Calculated properties

## FeNi9Sn2 (P4/mmm)
r2SCAN results
plasma frequency: 2.79 eV
rms Fermi velocity: 2.88 ×10⁵ m/s
resistivity times mean free path: 24.0 ×10⁻¹⁶ Ω m²
lowest plasma frequency: 2.40 eV
highest plasma frequency: 2.96 eV
resistivity times mean free path along best axis: 21.2 ×10⁻¹⁶ Ω m²

## Hf2Zr2Al3 (Cmmm), neutral C interstitial, 28-atom cell, from the pure elements
PET-MAD-S 1.6 (machine-learned potential) results
formation energy: 0.97 eV

## Zn₄MoTa (F4̄3m)
r2SCAN results
nearest neighbours (Zn–Zn): 2.45 Å
nearest neighbours (Mo–Zn): 2.89 Å
nearest neighbours (Ta–Zn): 2.89 Å

## Ni₈MgLaB₂ (P6/mmm), (213̄0) surface, ISPIN = 1
r2SCAN results
surface energy: 2.14 J/m²

## K₆I₅Br (C2/m)
r2SCAN+rVV10 results
distance to the next valence band: 0.00 eV

## VPa₃Li₃Se₈ (R3̄m)
r2SCAN results
electrons per atom (filled shells, Pa 6d): 2.4
electrons per atom (filled shells, Pa 5f): 1.9
band centre from the Fermi level (filled shells, Pa 5f): -1.04 eV
electrons per atom (filled shells, V 3d): 3.7
band centre from the Fermi level (filled shells, V 3d): -1.61 eV
electrons per atom (filled shells, Se 4p): 4.6

## Fe₂GdBaO₅ (Pmma), temp. 300 K
r2SCAN+U results
frequency below which heat is carried (50%): 54 cm-1
frequency below which heat is carried (90%): 264 cm-1

## Au4Zn3In (Pmma)
r2SCAN results
states at the Fermi level: 0.22 per eV per atom

## CaLa2Si2 (P4/mbm)
r2SCAN results
field gradient Vzz (Ca): 1.01 ×10²¹ V/m²
field gradient's asymmetry (Ca): 0.00
quadrupole coupling size (Ca): 0.999 MHz
highest NQR line (Ca): 0.214 MHz
field gradient Vzz (La): 10.0 ×10²¹ V/m²
field gradient's asymmetry (La): 0.39

## PbSrN₂ (I4̄2d)
PBEsol results
remark: without LO-TO splitting
highest zone-center phonon frequency: 543 cm⁻¹

## Bi₂ZnMg₂ (Ibam)
r2SCAN+rVV10 results
states at the Fermi level per eV per atom of its element (Zn 3d): 0.006
states at the Fermi level per eV per atom of its element (Bi 6s): 0.007
states at the Fermi level per eV per atom of its element (Bi 6p): 0.27

## crystalline Ir on amorphous HfO₂
r2SCAN results
remark: a learned potential made the glass
work function of the parted electrode: 5.531 eV
unrelaxed work of separation: 1.379 J/m²